DFT results

Task: estimate the DFT-r2SCAN result for PtYSr2O6 [No. 225].
Answer: highest O NQR frequency 1.61 MHz

Q: What does DFT-r2SCAN give for TaAc2LiS6 [No. 148]?
A: The highest Ta NQR frequency is 72.4 MHz, the S-site V_zz is 2.39 ×10²¹ V/m², the asymmetry parameter of the electric field gradient at S is 0.72, the S NQCC (absolute value) is 4.02 MHz and the highest S NQR frequency is 2.18 MHz.

Q: What does DFT-r2SCAN give for PtNiCoFe [No. 47]?
A: The highest Ni NQR frequency is 0.341 MHz.

Q: What does DFT-r2SCAN give for SnScSr2O6 [No. 225]?
A: The highest O NQR frequency is 0.232 MHz.

Task: estimate the DFT-r2SCAN result for VHfBa2S6 [No. 225].
Answer: highest S NQR frequency 2.97 MHz